AgAlO2 (P63/mmc) by r²SCAN -> ΔE relative to R-3m -0.06 meV atom⁻¹
CaMn2SnO6 (No. 146) by r2SCAN+U -> effective density of states in the valence band at room temperature 7.1e+19 per cm³, energy separation to the next valence band of the same spin 0.24 eV, absolute energy difference between the majority- and minority-spin VBMs 1.82 eV
La5NiGe3 (P63/mcm) by r²SCAN -> cell volume per atom 28.2 Å3/atom
BiTiSbO6 (P312) by r²SCAN -> √⟨u²⟩ per Cartesian component for Bi at 0 K 0.034 Å, √⟨u²⟩ per Cartesian component for Ti at 0 K 0.041 Å, √⟨u²⟩ per Cartesian component for Sb at 0 K 0.031 Å, √⟨u²⟩ per Cartesian component for O at 0 K 0.057 Å
BaIrIn6 (P4/mmm), neutral Ba vacancy by r²SCAN -> net magnetic moment of the vacancy supercell relative to the pristine supercell 0.00 Bohr magnetons
Mn3Pt4Ga (No. 139) by r²SCAN -> shear modulus μ 81.1 GPa, Young's modulus E 212 GPa, Poisson's ratio 0.31, D_calc 14.3 g/cm³, modulus of hydrostatic compression 185 GPa, universal anisotropy 0.37
La4Al2O9 (No. 14), Zr-on-La substitution (ZrLa), 4e position (0.47, 0.58, 0.19), grown under conditions most conducive to this defect by r2SCAN with HSE06 band edges -> energy of formation for net charge +1 with the electron chemical potential at the VBM -3.06 eV, energy of formation for net charge 0 with the electron chemical potential at the VBM 2.05 eV, energy of formation for net charge -1 with the electron chemical potential at the VBM 7.50 eV
Hf4AgIn3 (No. 139), (100) in-plane biaxial strain of +3% by vdW-DF-cx -> theoretical electronic band gap 0.00 eV
KLiBeF4 (P63) by r²SCAN (remark: signs depend on the cell's orientation) -> piezoelectric stress coefficient e14 0.03 C/m², piezoelectric stress coefficient e15 0.06 C/m², piezoelectric stress coefficient e31 0.06 C/m², piezoelectric stress coefficient e33 -0.21 C/m²
C7H7NO3Te (No. 2) by rVV10 -> electron band mass 3.18 m_e
strontium hexafluorogermanate (SrGeF6) (No. 166), (11-20) facet, 3.6 Å thick film by BEEF-vdW -> theoretical smallest valence-to-conduction band gap at the same k-point 6.062 eV
monoclinic hafnia (No. 14), N–Ta defect pair (NO–TaHf) by HSE06 (remark: N_O–Ta_Hf(+6) has rearranged away from the named sites; N_O–Ta_Hf(+6) may not be converged; N_O(+5) may not be converged) -> binding energy of the complex for N_O⁵⁺ + Ta_Hf¹⁺ → (N_O-Ta_Hf)⁶⁺ (positive if bound) -1.27 eV
α-tantalum hemicarbide (No. 164), strained +2.4% in shear between [11-20] and [1-100] by rSCAN -> theoretical electronic band gap 0.00 eV; vs expt.: unstrained Ta2C (P-3m1): band gap 0 eV (a metal, no gap)
amorphous As29Sb22Se30Te19 by r2SCAN+rVV10 (remark: a learned potential made the glass) -> harmonic lattice specific heat CV at 500 K 0.255 kJ/(kg K), harmonic lattice specific heat CV at 600 K 0.256 kJ/(kg K)
MgCd3O4 (P-43m), F on O's site, in the growth that favours it most by r2SCAN with HSE06 band edges -> energy of formation for net charge +1 with the electron chemical potential at the VBM -1.85 eV, energy of formation for net charge 0 with the electron chemical potential at the VBM -0.05 eV
Rh5IrIn6 (No. 10) by r²SCAN -> cell volume per atom 16.5 Å3/atom